Crystal, Space group, Theory, Remark, Result
Mg2GdLi, I4/mmm, PET-OMat-S (machine-learned potential), doubtful, cell volume 200.4 Å³; number of formula units Z 2; volume per atom 25.05 Å³
Zr₂TaFe intermetallic, P4mm, PBEsol, -, cell volume (4 atoms) 71.04 Å³
gallium oxide (Ga₂O₃), Ia3̄, r2SCAN, -, cell volume (Z = 16) 800.6 Å³
TiMoCr2, Fm-3m, PBE, -, cell volume (16 atoms) 219.3 Å³